First-principles data

According to r2SCAN+U + SOC, p-type carriers in zinc molybdenum oxide Zn₂Mo₃O₈ [P6₃mc, #186] (remark: The holes are so heavy that they may hop rather than move in bands, which the calculation assumes) has a highest power factor normalised by the relaxation time at 300 K of 7.0 ×10¹⁰ W/(m K² s), a highest power factor normalised by the relaxation time at 600 K of 7.6 ×10¹⁰ W/(m K² s) and a highest power factor normalised by the relaxation time at 900 K of 7.4 ×10¹⁰ W/(m K² s).

According to DFT (PBEsol), the dysprosium yttrium silicide DyY₂Si₆ [R-3m, #166] has a calculated band-gap energy of 0.00 eV.

At the r2SCAN meta-GGA level, the potassium gold mercury oxide K₆Au₂HgO [C2/m, #12] shows a CIE 1976 lightness of 52, a colour parameter a* of 4, a color parameter b* of -8 and a C* of 9.

According to r2SCAN meta-GGA, the cesium magnesium hydride CsMgH₃ [R-3m, #166] has an E_form of -0.34 eV per atom.